DFT results

Q: What does PET-OMAD-S (machine-learned potential) give for Cd3Hg2Se2Te3 (space group Cm)?
A: The shear modulus (Hill average) is 13.47 GPa, the Young's modulus (Hill average) is 36.65 GPa, the Poisson's ratio (Hill average) is 0.360, the longitudinal speed of sound in a polycrystal is 3.042 km/s, the transverse speed of sound in a polycrystal is 1.423 km/s and the elastic Debye temperature is 150.4 K.

Task: estimate the r2SCAN with HSE06 band edges result for a native lanthanum interstitial in rhombohedral LaOF (in the growth limit that most favours this defect) (remark: further charges may be stable).
Answer: formation energy with Fermi level in mid gap 0.67 eV

Q: What does PBEsol give for Pd4Au3Al (space group I4/mmm) (remark: without LO-TO splitting)?
A: The highest zone-center phonon is 234 cm-1.

Q: What does r2SCAN+rVV10 give for Fm-3m Pt(111) on R-3m MgB9N(0001)?
A: The shortest distance across is 2.20 Å and the interface dipole is 1.55 eV.

Task: estimate the r2SCAN result for KLiBeH4 (space group P21/m).
Answer: nearest neighbours (Be–H) 1.41 Å, nearest neighbours (Li–H) 1.86 Å and nearest neighbours (K–H) 2.52 Å

Task: estimate the r2SCAN result for ZrFe2Pd8 (space group C2/m).
Answer: field gradient Vzz (Zr) -1.09 ×10²¹ V/m², field gradient's asymmetry (Zr) 0.65, quadrupole coupling size (Zr) 4.62 MHz, highest NQR line (Zr) 1.29 MHz, field gradient Vzz (Fe) 1.37 ×10²¹ V/m² and field gradient's asymmetry (Fe) 0.21

Task: estimate the r2SCAN+U+rVV10 result for NiCo5O12 (space group C2/m).
Answer: density 5.12 g/cm³ and energy above competing phases 193 meV/atom

Q: What does r2SCAN give for amorphous Zn65Ge23Ga12 oxide (remark: a learned potential made the glass)?
A: The static dielectric constant is 10.827.